DFT results

Within r2SCAN+rVV10, Sc2GeBr2 (space group R-3m) is found to have a C$_v$(50 K) of 37.5 J/(mol K), a C$_v$(100 K) of 81.5 J/(mol K), a C$_v$(200 K) of 110.5 J/(mol K), a C$_v$(298 K) of 118.0 J/(mol K), a C$_v$(600 K) of 123.0 J/(mol K) and a C$_v$(1000 K) of 124.0 J/(mol K).
Within r2SCAN+U, Mn(CO3)2 (space group P21/c) is found to have a C$_v$(50 K) of 12.6 J/(mol K), a C$_v$(100 K) of 44.1 J/(mol K), a C$_v$(200 K) of 94.5 J/(mol K), a C$_v$(298 K) of 127.8 J/(mol K), a C$_v$(600 K) of 180.9 J/(mol K) and a C$_v$(1000 K) of 205.2 J/(mol K).
Within r2SCAN+U, Mg7NiO8 (space group P4/mmm) is found to have a C$_v$(50 K) of 10 J/(mol K), a C$_v$(100 K) of 69 J/(mol K), a C$_v$(200 K) of 218 J/(mol K), a C$_v$(298 K) of 296 J/(mol K), a C$_v$(600 K) of 370 J/(mol K) and a C$_v$(1000 K) of 387 J/(mol K).
orthorhombic Ba$_3$In$_2$MoO$_9$ (space group Immm) was studied in r2SCAN, where its C$_v$(50 K) equals 78 J/(mol K), its C$_v$(100 K) equals 170 J/(mol K), its C$_v$(200 K) equals 266 J/(mol K), its C$_v$(298 K) equals 310 J/(mol K), its C$_v$(600 K) equals 354 J/(mol K) and its C$_v$(1000 K) equals 366 J/(mol K).